Rh2CoF11 (space group Iba2) by r2SCAN+U+rVV10 -> calculated VBM-to-CBM gap of the insulating spin channel 2.15 eV
PdBaAsO6 (space group P312) by DFT (r2SCAN) -> calculated VBM-to-CBM gap of the insulating spin channel 2.13 eV
Tl2Cu3AsF12 (space group R-3m) by r2SCAN+rVV10 -> calculated VBM-to-CBM gap of the insulating spin channel 2.52 eV